Q: What does r2SCAN give for In3Sn in C2/m?
A: The magnetic moment is 0.00 μB/formula unit.

Task: estimate the r2SCAN result for Sc2PCl2 in P-3m1.
Answer: net magnetic moment 0.00 μB per formula unit

Q: What does HSE06 give for Ba7SrW8N24 in P1?
A: The total magnetic moment per formula unit is 0.00 μB.

Task: estimate the r2SCAN result for Cu3NbO4 in I-42m.
Answer: total spin moment 0.00 μB per formula unit

Task: estimate the r2SCAN+rVV10 result for MnSbSe4 in P2/m.
Answer: net moment per formula unit 2.72 μB

Task: estimate the PBE result for Lu6MoSb2 in P-62m.
Answer: magnetic moment 0.00 μB per formula unit

Task: estimate the r2SCAN result for Sc4AgCu in P4/mmm (remark: doubtful; another spin order may be lower).
Answer: magnetic moment 2.61 μB/formula unit

Q: What does r2SCAN give for Hf2CuN in Cmcm?
A: The magnetic moment per formula unit is 0.00 μB.

Q: What does r2SCAN give for K4Nb3O10 in I4/mmm (remark: the magnetic order is undecided)?
A: The net magnetic moment is 1.00 μB/formula unit.

Task: estimate the r2SCAN+U result for Pt2TiO6 in P-31m.
Answer: magnetic moment 0.00 μB/formula unit

Q: What does r2SCAN+U give for Na4Fe2RuOsO12 in P-1?
A: The magnetic moment is 8.0 μB/formula unit.

Task: estimate the r2SCAN+rVV10 result for Ba2CaBi2 in Pnma.
Answer: net magnetic moment 0.00 μB per formula unit

Q: What does r2SCAN give for YZnPS in P3m1?
A: The magnetic moment is 0.00 μB per formula unit.

Task: estimate the r2SCAN result for DyRuSi in Pnma (remark: 4f moments left out).
Answer: total spin moment 0.00 μB per formula unit

Q: What does PBEsol give for GdNiO2 in R-3m (remark: another spin order may be lower)?
A: The net moment is 6.0 μB/formula unit.

Q: What does r2SCAN give for Ru5Ga3 in Cmmm (remark: another spin order may be lower)?
A: The total magnetic moment per formula unit is 2.27 μB.

Q: What does SOGGA11 give for V2Co3Cu in Amm2 (remark: another spin order may be lower)?
A: The net magnetic moment is 1.16 μB per formula unit.

Task: estimate the r2SCAN result for Y3Ni in Pnma.
Answer: magnetic moment 0.71 μB/formula unit

Q: What does r2SCAN+rVV10 give for Sc2Si2N4Se in Amm2?
A: The total magnetic moment per formula unit is 0.00 μB.

Task: estimate the PBEsol result for HgCd3Se4 in P-4m2.
Answer: total magnetization per formula unit 0.00 μB

Task: estimate the r2SCAN result for Pd5HgIn4 in R-3m.
Answer: net magnetic moment 0.00 μB/formula unit

Q: What does r2SCAN+rVV10 give for cubic perovskite RbPaO3?
A: The magnetic moment per formula unit is 0.00 μB.

Q: What does r2SCAN+U give for TiO(OH) in Pmn21?
A: The net magnetic moment is 0.00 μB per formula unit.

Q: What does r2SCAN+rVV10 give for Ca2AgO2Br2 in I4/mmm?
A: The total spin moment is 0.00 μB/formula unit.